Q: What does r2SCAN give for eta-AuSn4 (space group Ccce) (+1.6% [001] uniaxial strain, lateral dimensions fixed)?
A: The lowest optical phonon frequency at Γ (imaginary shown as negative) is 30.80 cm^-1.

Task: estimate the PBEsol result for Al4P3As (space group I-42m) (+1.2% uniaxial deformation along [001]).
Answer: lowest optical phonon frequency at Γ (imaginary shown as negative) 120.1 cm^-1, orientation-averaged phonon thermal conductivity at 300 K 39.46 W/mK, phonon thermal conductivity perpendicular to the c-axis at 300 K 40.16 W/mK, lattice thermal conductivity parallel to c (300 K) 38.07 W/mK and orientation-averaged phonon thermal conductivity at 300 K for isotopically pure material 39.46 W/mK

Q: What does MACE-MPA-0 (machine-learned potential) give for Pd6Ge2S (space group P-62m) (remark: doubtful: it relaxed to a cell whose proportions differ from the given one's by over 8%)?
A: The lowest optical phonon frequency at Γ (imaginary shown as negative) is 49.87 cm^-1.

Task: estimate the PBEsol result for Zn4AlGa3O10 (space group Fmm2).
Answer: lowest optical phonon frequency at Γ (imaginary shown as negative) -255.1 cm^-1

Q: What does PBEsol give for LaCo (space group R-3m)?
A: The lowest optical phonon frequency at Γ (imaginary shown as negative) is 33.17 cm^-1.

Task: estimate the PBEsol result for FrBiN2 (space group Fd-3m).
Answer: lowest optical phonon frequency at Γ (imaginary shown as negative) -234.4 cm^-1

Q: What does r2SCAN give for GaAl6Sb7 (space group I-4m2)?
A: The lowest optical phonon frequency at Γ (imaginary shown as negative) is 40.98 cm^-1, the orientation-averaged phonon thermal conductivity at 300 K is 39.10 W/mK, the phonon thermal conductivity perpendicular to the c-axis at 300 K is 44.72 W/mK and the orientation-averaged phonon thermal conductivity at 300 K for isotopically pure material is 40.21 W/mK.

Q: What does PBEsol give for V2Pt (space group Fmmm)?
A: The lowest optical phonon frequency at Γ (imaginary shown as negative) is 128.1 cm^-1.

Task: estimate the HSE06 result for Pd5Hf (space group Cmmm).
Answer: lowest optical phonon frequency at Γ (imaginary shown as negative) 105.0 cm^-1

Q: What does MACE-MPA-0 (machine-learned potential) give for Cs2B2ZrO6 (space group R-3m)?
A: The lowest optical phonon frequency at Γ (imaginary shown as negative) is 53.77 cm^-1.

Q: What does HSE06 give for MoSi2-type Au2Al (space group I4/mmm) (+1.6% uniaxial strain along [110])?
A: The lowest optical phonon frequency at Γ (imaginary shown as negative) is 78.87 cm^-1.

Task: estimate the PBEsol result for W3VGeSi7 (space group P4mm).
Answer: lowest optical phonon frequency at Γ (imaginary shown as negative) 88.92 cm^-1, e-ph resistivity at 300 K (I ∥ ab) 18.38 μΩ-cm, phonon-induced electrical resistivity in the c direction at 300 K 42.85 μΩ-cm, electron-phonon interaction constant lambda 0.167 and electron mean free path at 300 K 15.74 nm

Q: What does optPBE-vdW give for GaCl (space group C2/m) (+3.6% shear strain between [100] and [010])?
A: The lowest optical phonon frequency at Γ (imaginary shown as negative) is 50.78 cm^-1.

Task: estimate the r2SCAN result for Ga2BP3 (space group Cmc21) (+1.5% uniaxial deformation along [010]).
Answer: lowest optical phonon frequency at Γ (imaginary shown as negative) 102.5 cm^-1, one-third of the trace of the high-frequency dielectric tensor 9.769 and directionally averaged long-wavelength refractive index 3.126

Task: estimate the HSE06 result for TiNbAl4 (space group F-43m).
Answer: lowest optical phonon frequency at Γ (imaginary shown as negative) 117.0 cm^-1

Q: What does PBEsol give for InAlTe2 (space group I4/mcm)?
A: The lowest optical phonon frequency at Γ (imaginary shown as negative) is -34.51 cm^-1.